DFT results

| Formula | Symmetry | System | Theory | Remark | Work function [eV] |
|---|---|---|---|---|---|
| A15 Ti3Pt | - | (100) surface, terminated by Ti over Ti2Pt | r2SCAN | - | 3.40 |
| Ta2CSeTe | - | sheet | rev-vdW-DF2 | doubtful | 5.16 |
| β-WB | Cmcm | (001) surface, ending in WB over WB | r2SCAN | - | 4.50 |
| Y3Mg3RhPtCu | P-6 | (0001) surface, terminated by Mg3RhPt over Y3Cu | r2SCAN | - | 3.57 |